First-principles data

Nb15 Rh1 [Pm3̄m] was studied in r²SCAN, where its Re ε_r at 633 nm wavelength equals -8.3 and its imaginary relative permittivity (2nk) at 633 nm equals 27. Ag2 Au9 Ba1 [R3̄m] was studied in r²SCAN, where its Re ε_r at 633 nm wavelength equals -8.2 and its imaginary relative permittivity (2nk) at 633 nm equals 14. Within r²SCAN, Si1 Sr2 Zn3 [Fmmm] is found to have a Re ε_r at 633 nm wavelength of -10 and an imaginary relative permittivity (2nk) at 633 nm of 11. Within r²SCAN, TaVS [P21/c] is found to have a Re ε_r at 633 nm wavelength of 7.0 and an imaginary relative permittivity (2nk) at 633 nm of 26. Au2 Ba1 Sr2 [P2₁/m] was studied in r²SCAN, where its Re ε_r at 633 nm wavelength equals -7.3 and its imaginary relative permittivity (2nk) at 633 nm equals 8.5. Within r²SCAN, Ba2 Mg6 Zn1 [C2/m] is found to have a Re ε_r at 633 nm wavelength of -12 and an imaginary relative permittivity (2nk) at 633 nm of 14. Within r²SCAN, Au1 Cu3 Y2 [Fmmm] is found to have a Re ε_r at 633 nm wavelength of -13 and an imaginary relative permittivity (2nk) at 633 nm of 8.7. In5 Nb4 Ni2 [P2/m] was studied in r²SCAN, where its Re ε_r at 633 nm wavelength equals 4.2 and its imaginary relative permittivity (2nk) at 633 nm equals 24.